formula  space group  system  method  result
rhombohedral C7 Si4 Ti3  R3m  under an applied pressure of 4.5 GPa  r²SCAN  strong-absorption onset (α = 10 μm⁻¹) 1.523 eV; optical reflectivity at a wavelength of 589 nm 33.83 %; refractive index at a wavelength of 589 nm 3.600; k at 589 nm 0.775; refractive index at a wavelength of 193 nm 2.508; k at 193 nm 1.472
trigonal La-Pd-In-Sn compound La2Pd4InSn  P-3m1  -  r²SCAN  plasma frequency 4.39 eV; root-mean-square Fermi velocity 5.44 ×10⁵ m/s; bulk resistivity × electron mean free path 15.4 ×10⁻¹⁶ Ω m²; ωp,min 2.58 eV; highest plasma frequency ωp in any direction 5.05 eV; ρλ product along the best axis 12.1 ×10⁻¹⁶ Ω m²
rhombohedral Ag2 I6 O18 Ti1  R-3  for T = 300 K  r²SCAN  wavenumber below which vibrational modes carry 50% of the heat current 32 cm⁻¹; wavenumber below which vibrational modes carry 90% of the heat current 326 cm⁻¹
Lu2SnAt2  R-3m  -  r2SCAN+rVV10 shifted to the HSE06 gap  calculated onset energy in excess of the band gap Eg 0.71 eV; direct absorption onset at α = 10 μm⁻¹ 1.09 eV; ideal solar conversion efficiency of a 0.5 micron thick PV cell without phonon-assisted absorption 4.7 %
orthorhombic magnesium aluminum fluoride MgAlF5  Immm  -  HSE06  calculated direct band gap 9.35 eV; calculated fundamental gap including spin–orbit effects 9.35 eV
rhombohedral thallium indium oxide TlInO2  R32  -  HSE06  calculated direct band gap 2.87 eV; calculated fundamental gap including spin–orbit effects 2.65 eV
tetragonal Fe1 Ga2 Ir2 Mn1 Ti2  P-4m2  -  r²SCAN  E_form -0.61 eV per atom
Ba6Bi2SbAs  P21/c  -  r2SCAN+rVV10  C11 34.4 GPa; C12 22.6 GPa; C13 17.3 GPa; C22 52.4 GPa; C23 17.4 GPa; C33 30.2 GPa